Calculated properties

1. BaSnRuO6 (space group P-31c, #163): r²SCAN Bader volume averaged over Ba sites 25.9 Å3, Bader volume averaged over Sn sites 10.3 Å3, Bader volume averaged over Ru sites 9.5 Å3, Bader volume averaged over O sites 15.7 Å3
2. NaPbVF6 (space group P-31c, #163): r2SCAN+U Bader volume averaged over Na sites 7.9 Å3, Bader volume averaged over Pb sites 22.6 Å3, Bader volume averaged over V sites 7.7 Å3, Bader volume averaged over F sites 16.2 Å3
3. ZrNbGeC (space group P-3m1): r²SCAN Bader volume averaged over Zr sites 13.3 Å3, Bader volume averaged over Nb sites 13.3 Å3, Bader volume averaged over Ge sites 22.1 Å3, Bader volume averaged over C sites 13.1 Å3
4. CaRhIr (space group Imma, #74): r²SCAN Bader volume averaged over Ca sites 12.3 Å3, Bader volume averaged over Rh sites 19.2 Å3, Bader volume averaged over Ir sites 21.4 Å3
5. RbSr2Nb3O10 (space group P4/mmm, #123): r²SCAN Bader volume averaged over Rb sites 28.3 Å3, Bader volume averaged over Sr sites 15.8 Å3, Bader volume averaged over Nb sites 9.2 Å3, Bader volume averaged over O sites 14.8 Å3
6. Zr4NiAg (space group P4/mcc): r²SCAN Bader volume averaged over Zr sites 19.4 Å3, Bader volume averaged over Ni sites 18.9 Å3, Bader volume averaged over Ag sites 22.4 Å3
7. schafarzikite-type MgSb2O4: r²SCAN Bader volume averaged over Mg sites 4.6 Å3, Bader volume averaged over Sb sites 22.4 Å3, Bader volume averaged over O sites 14.6 Å3
8. ScCuB4 (space group Pbam): r²SCAN Bader volume averaged over Sc sites 9.5 Å3, Bader volume averaged over Cu sites 9.8 Å3, Bader volume averaged over B sites 8.8 Å3
9. Sr3Fe2O5Cl2 (space group I4/mmm): r2SCAN+U Bader volume averaged over Sr sites 16.4 Å3, Bader volume averaged over Fe sites 8.0 Å3, Bader volume averaged over O sites 13.2 Å3, Bader volume averaged over Cl sites 27.7 Å3
10. α-Cd3P2 (space group P42/nmc): r²SCAN Bader volume averaged over Cd sites 21.7 Å3, Bader volume averaged over P sites 27.1 Å3
11. YScMg4 (space group F-43m, #216): r²SCAN Bader volume averaged over Y sites 23.0 Å3, Bader volume averaged over Sc sites 19.6 Å3, Bader volume averaged over Mg sites 19.2 Å3
12. YScZr2N4 (space group Imma, #74): r²SCAN Bader volume averaged over Y sites 12.3 Å3, Bader volume averaged over Sc sites 9.4 Å3, Bader volume averaged over Zr sites 11.4 Å3, Bader volume averaged over N sites 13.8 Å3
13. BaIr4B4 (space group P42/n, #86): r²SCAN Bader volume averaged over Ba sites 21.1 Å3, Bader volume averaged over Ir sites 17.5 Å3, Bader volume averaged over B sites 7.4 Å3
14. Eu2CdAs2 (space group Cmc21, #36): r2SCAN+rVV10 Bader volume averaged over Eu sites 21.7 Å3, Bader volume averaged over Cd sites 21.7 Å3, Bader volume averaged over As sites 34.0 Å3
15. Hf2Mn (space group C2/m, #12): r²SCAN Bader volume averaged over Hf sites 19.5 Å3, Bader volume averaged over Mn sites 20.3 Å3
16. CaYbAsCl (space group R3m, #160): r2SCAN+rVV10 Bader volume averaged over Ca sites 14.4 Å3, Bader volume averaged over Yb sites 17.6 Å3, Bader volume averaged over As sites 37.3 Å3, Bader volume averaged over Cl sites 31.0 Å3
17. Ti4As3 (space group I-43d, #220): r²SCAN Bader volume averaged over Ti sites 11.0 Å3, Bader volume averaged over As sites 22.9 Å3
18. Rb3TlF6 (space group I4/mmm, #139): r²SCAN Bader volume averaged over Rb sites 29.6 Å3, Bader volume averaged over Tl sites 15.2 Å3, Bader volume averaged over F sites 18.6 Å3
19. La2In3Sn3 (space group Pmmm): r²SCAN Bader volume averaged over La sites 23.4 Å3, Bader volume averaged over In sites 27.2 Å3, Bader volume averaged over Sn sites 30.3 Å3
20. Sc3In3ZrSe8 (space group R-3m, #166): r2SCAN+rVV10 Bader volume averaged over Sc sites 10.8 Å3, Bader volume averaged over In sites 27.2 Å3, Bader volume averaged over Zr sites 13.5 Å3, Bader volume averaged over Se sites 32.5 Å3
21. Ag6MnF12 (space group R-3): r2SCAN+U Bader volume averaged over Ag sites 18.2 Å3, Bader volume averaged over Mn sites 6.3 Å3, Bader volume averaged over F sites 13.4 Å3
22. BaSiTeO6 (space group P312, #149): r²SCAN Bader volume averaged over Ba sites 25.7 Å3, Bader volume averaged over Si sites 2.6 Å3, Bader volume averaged over Te sites 8.7 Å3, Bader volume averaged over O sites 14.7 Å3
23. K2BaPuO6 (space group P21/c): r²SCAN Bader volume averaged over K sites 19.6 Å3, Bader volume averaged over Ba sites 24.8 Å3, Bader volume averaged over Pu sites 12.4 Å3, Bader volume averaged over O sites 16.8 Å3
24. TaRu3 (space group I4/mmm, #139): r²SCAN Bader volume averaged over Ta sites 12.3 Å3, Bader volume averaged over Ru sites 15.3 Å3
25. Fe2Si3 (space group P-4c2, #116): r²SCAN Bader volume averaged over Fe sites 11.8 Å3, Bader volume averaged over Si sites 11.6 Å3
26. Sr4SbNTe (space group Cmcm, #63): r2SCAN+rVV10 Bader volume averaged over Sr sites 20.5 Å3, Bader volume averaged over Sb sites 59.6 Å3, Bader volume averaged over N sites 20.1 Å3, Bader volume averaged over Te sites 54.9 Å3
27. LaNbMnGe2 (space group I-4m2, #119): r²SCAN Bader volume averaged over La sites 22.1 Å3, Bader volume averaged over Nb sites 18.0 Å3, Bader volume averaged over Mn sites 15.2 Å3, Bader volume averaged over Ge sites 23.5 Å3
28. Cs2Ag2Br5 (space group P4/mmm, #123): r2SCAN+rVV10 Bader volume averaged over Cs sites 38.6 Å3, Bader volume averaged over Ag sites 20.9 Å3, Bader volume averaged over Br sites 36.5 Å3
29. BaAu2Al2 (space group C2/c, #15): r²SCAN Bader volume averaged over Ba sites 29.1 Å3, Bader volume averaged over Au sites 37.6 Å3, Bader volume averaged over Al sites 9.9 Å3
30. RbCa2PuCl8 (space group P2/m, #10): r2SCAN+U Bader volume averaged over Rb sites 26.8 Å3, Bader volume averaged over Ca sites 13.9 Å3, Bader volume averaged over Pu sites 20.8 Å3, Bader volume averaged over Cl sites 36.0 Å3
31. CsMgPuTe3 (space group Cmcm, #63): r2SCAN+rVV10 Bader volume averaged over Cs sites 40.3 Å3, Bader volume averaged over Mg sites 7.2 Å3, Bader volume averaged over Pu sites 23.4 Å3, Bader volume averaged over Te sites 53.0 Å3
32. Ni6AgAl (space group P4/mmm, #123): r²SCAN Bader volume averaged over Ni sites 12.2 Å3, Bader volume averaged over Ag sites 14.4 Å3, Bader volume averaged over Al sites 5.0 Å3